DFT results

1. Au3In (space group Pmmn): phonons alone in r²SCAN, at 300 K electronic mean free path ℓ at room temperature calculated with r²SCAN 8.8 nm